With DFT (r2SCAN), we obtain for AlZn14Ag (space group Amm2) a shear modulus G of 33.4 GPa, a Young modulus of 86.6 GPa, a Poisson's ratio (μ) of 0.29, a density ρ of 7.37 g cm⁻³, a bulk modulus of 49.3 GPa and an elastic anisotropy (universal index) of 5.1.
With DFT (r2SCAN), we obtain for LaMg9Pd3 (space group C2/m) a shear modulus G of 25.1 GPa, a Young modulus of 65.9 GPa, a Poisson's ratio (μ) of 0.32, a density ρ of 4.22 g cm⁻³, a bulk modulus of 59.1 GPa and an elastic anisotropy (universal index) of 1.2.
With DFT (r2SCAN), we obtain for InIr2Sr2 (space group C2/c) a shear modulus G of 32.1 GPa, a Young modulus of 83.6 GPa, a Poisson's ratio (μ) of 0.30, a density ρ of 9.01 g cm⁻³, a bulk modulus of 69.5 GPa and an elastic anisotropy (universal index) of 0.33.
With DFT (r2SCAN), we obtain for V4Au2CN (space group P-3m1) a shear modulus G of 88.1 GPa, a Young modulus of 229 GPa, a Poisson's ratio (μ) of 0.30, a density ρ of 10.5 g cm⁻³, a bulk modulus of 193 GPa and an elastic anisotropy (universal index) of 0.15.
Calculations on CaGa3(BO3)4 (space group R32) with DFT (r2SCAN) yield a shear modulus G of 64.1 GPa, a Young modulus of 171 GPa, a Poisson's ratio (μ) of 0.34, a density ρ of 4.14 g cm⁻³, a bulk modulus of 165 GPa and an elastic anisotropy (universal index) of 0.78.
With DFT (r2SCAN), we obtain for Ti5O2 (space group C2/c) a shear modulus G of 88.7 GPa, a Young modulus of 228 GPa, a Poisson's ratio (μ) of 0.29, a density ρ of 4.98 g cm⁻³, a bulk modulus of 177 GPa and an elastic anisotropy (universal index) of 0.43.
Calculations on MnTaP (space group Pnma) with DFT (r2SCAN) yield a shear modulus G of 125 GPa, a Young modulus of 311 GPa, a Poisson's ratio (μ) of 0.24, a density ρ of 11.2 g cm⁻³, a bulk modulus of 199 GPa and an elastic anisotropy (universal index) of 0.40.
Calculations on TiNiAu2 (space group Pmmn) with DFT (r2SCAN) yield a shear modulus G of 54.3 GPa, a Young modulus of 148 GPa, a Poisson's ratio (μ) of 0.36, a density ρ of 13.8 g cm⁻³, a bulk modulus of 175 GPa and an elastic anisotropy (universal index) of 0.24.
Calculations on calcium sulphate (space group P6422) with DFT (r2SCAN) yield a shear modulus G of 37.4 GPa, a Young modulus of 94.4 GPa, a Poisson's ratio (μ) of 0.26, a density ρ of 2.55 g cm⁻³, a bulk modulus of 65.5 GPa and an elastic anisotropy (universal index) of 0.14. Experiment gives it a density of 2.61 g/cm³ (soluble anhydrite, 298 K). Experiment gives CaSO4 (anhydrite, Cmcm) a shear modulus of 34 GPa, a Young's modulus of 79 GPa, a Poisson's ratio of 0.28 (isotropic polycrystalline average) and a bulk modulus of 56 GPa.
Calculations on Co2YLuC2 (space group Pmmm) with DFT (r2SCAN) yield a shear modulus G of 66 GPa and a Young modulus of 172 GPa.
With DFT (r2SCAN), we obtain for InAuPdLa (space group R3m) a shear modulus G of 25.7 GPa, a Young modulus of 69.5 GPa, a Poisson's ratio (μ) of 0.35, a density ρ of 9.98 g cm⁻³, a bulk modulus of 76.2 GPa and an elastic anisotropy (universal index) of 0.25.
Calculations on SrLa2MgN (space group P4/mmm) with r2SCAN+rVV10 yield a shear modulus G of 28.5 GPa, a Young modulus of 71.7 GPa, a Poisson's ratio (μ) of 0.26, a density ρ of 4.71 g cm⁻³, a bulk modulus of 48.7 GPa and an elastic anisotropy (universal index) of 0.22.
With DFT (r2SCAN), we obtain for NbTa2Zr (space group P4/mmm) a shear modulus G of 46.1 GPa, a Young modulus of 126 GPa, a Poisson's ratio (μ) of 0.36, a density ρ of 11.7 g cm⁻³, a bulk modulus of 151 GPa and an elastic anisotropy (universal index) of 0.17.
With r2SCAN+U, we obtain for NiMg31O32 (space group Pm-3m) a shear modulus G of 134 GPa, a Young modulus of 318 GPa, a Poisson's ratio (μ) of 0.18, a density ρ of 3.70 g cm⁻³, a bulk modulus of 168 GPa and an elastic anisotropy (universal index) of 0.15.
With r2SCAN+U, we obtain for Mn3Fe2TiP6O24 (space group P1) a shear modulus G of 55.9 GPa, a Young modulus of 147 GPa, a Poisson's ratio (μ) of 0.32, a density ρ of 3.43 g cm⁻³, a bulk modulus of 131 GPa and an elastic anisotropy (universal index) of 0.20.
Calculations on ordered Hf2.5Zr2.5Sn3 (space group Amm2) with DFT (r2SCAN) yield a shear modulus G of 58.0 GPa, a Young modulus of 149 GPa, a Poisson's ratio (μ) of 0.29, a density ρ of 9.59 g cm⁻³, a bulk modulus of 116 GPa and an elastic anisotropy (universal index) of 0.41.
With DFT (r2SCAN), we obtain for Rh2TaTi (space group P4/mmm) a shear modulus G of 88.3 GPa, a Young modulus of 235 GPa, a Poisson's ratio (μ) of 0.33, a density ρ of 11.9 g cm⁻³, a bulk modulus of 234 GPa and an elastic anisotropy (universal index) of 0.46.
Calculations on ZnRu3Si2 (space group P4/mmm) with DFT (r2SCAN) yield a shear modulus G of 111 GPa, a Young modulus of 288 GPa, a Poisson's ratio (μ) of 0.30, a density ρ of 9.26 g cm⁻³, a bulk modulus of 240 GPa and an elastic anisotropy (universal index) of 0.04.
Calculations on InCs3As2 (space group P21/c) with r2SCAN+rVV10 yield a shear modulus G of 5 GPa and a Young modulus of 14 GPa.
Calculations on 2H-MoSe2 (space group P63/mmc) with r2SCAN+rVV10 yield a shear modulus G of 27 GPa and a Young modulus of 68 GPa.
With DFT (r2SCAN), we obtain for Co2Zr3 (space group C2/m) a shear modulus G of 39 GPa.
With DFT (r2SCAN), we obtain for Co5Ti4Mg (space group R-3m) a shear modulus G of 90.9 GPa and a Young modulus of 227 GPa.
Calculations on barium disulfate (space group P-1) with DFT (r2SCAN) yield a shear modulus G of 6.6 GPa, a Young modulus of 17.4 GPa, a Poisson's ratio (μ) of 0.33, a density ρ of 2.74 g cm⁻³, a bulk modulus of 8.7 GPa and an elastic anisotropy (universal index) of 13.
With DFT (r2SCAN), we obtain for Ta4W3Rh (space group Pmmm) a shear modulus G of 102 GPa, a Young modulus of 271 GPa, a Poisson's ratio (μ) of 0.32, a density ρ of 17.3 g cm⁻³, a bulk modulus of 258 GPa and an elastic anisotropy (universal index) of 0.11.
Calculations on Ag4MgY (space group C2/m) with DFT (r2SCAN) yield a shear modulus G of 26.8 GPa, a Young modulus of 72.3 GPa, a Poisson's ratio (μ) of 0.35, a density ρ of 7.67 g cm⁻³, a bulk modulus of 77.6 GPa and an elastic anisotropy (universal index) of 2.2.
Calculations on C14 Laves phase ScTc2 (space group P63/mmc) with DFT (r2SCAN) yield a shear modulus G of 33.5 GPa, a Young modulus of 95.3 GPa, a Poisson's ratio (μ) of 0.42, a density ρ of 7.95 g cm⁻³, a bulk modulus of 201 GPa and an elastic anisotropy (universal index) of 0.79.
With DFT (r2SCAN), we obtain for IrBaP (space group P213) a shear modulus G of 36.2 GPa, a Young modulus of 97.2 GPa, a Poisson's ratio (μ) of 0.34, a density ρ of 8.71 g cm⁻³, a bulk modulus of 101 GPa and an elastic anisotropy (universal index) of 0.24.
With DFT (r2SCAN), we obtain for Mg3La4Ge (space group P4/mmm) a shear modulus G of 21.0 GPa, a Young modulus of 53.4 GPa, a Poisson's ratio (μ) of 0.27, a density ρ of 4.83 g cm⁻³, a bulk modulus of 38.4 GPa and an elastic anisotropy (universal index) of 0.77.
Calculations on Heusler InPd2Y with DFT (r2SCAN) yield a shear modulus G of 34.1 GPa, a Young modulus of 93.0 GPa, a Poisson's ratio (μ) of 0.36, a density ρ of 8.99 g cm⁻³, a bulk modulus of 114 GPa and an elastic anisotropy (universal index) of 0.19.
Calculations on GeIrS3 (space group P21/m) with r2SCAN+rVV10 yield a shear modulus G of 28.2 GPa, a Young modulus of 71.4 GPa, a Poisson's ratio (μ) of 0.27, a density ρ of 6.40 g cm⁻³, a bulk modulus of 41.4 GPa and an elastic anisotropy (universal index) of 4.5.
With DFT (r2SCAN), we obtain for LaNiPdAs2 (space group P4/nmm) a shear modulus G of 53.0 GPa, a Young modulus of 139 GPa, a Poisson's ratio (μ) of 0.31, a density ρ of 8.27 g cm⁻³, a bulk modulus of 121 GPa and an elastic anisotropy (universal index) of 0.16.
With DFT (r2SCAN), we obtain for Ag2SrGeF8 (space group P2/m) a shear modulus G of 15.6 GPa, a Young modulus of 42.1 GPa, a Poisson's ratio (μ) of 0.35, a density ρ of 4.99 g cm⁻³, a bulk modulus of 39.0 GPa and an elastic anisotropy (universal index) of 1.8.